Simulation summary

crystal  space group  system  functional  result
Ge<sub>3</sub>SeTe<sub>2</sub>  P3m1  (0001) in-plane biaxial strain of +2.4%, no out-of-plane cell relaxation  DFT (PBEsol)  lowest optical phonon at the zone centre (negative if imaginary) 49.47 cm⁻¹
Sc<sub>4</sub>AgCu<sub>2</sub>Al  R-3m  -  r2SCAN+SOC  density of states within about 0.4 eV of the Fermi level 0.718 states/eV per atom